DFT results

We ran PET-MAD-S 1.6 (machine-learned potential) on vacancy-ordered double perovskite Rb2TeCl6 and found that its volume of the conventional unit cell (36 atoms) is 1093 Å³ and its volume per atom is 30.36 Å³.
When Ti2NiRuSb2 in I-42d is calculated with DFT (PBE), the cell volume V is 442.8 Å³ and the number of formula units Z is 4.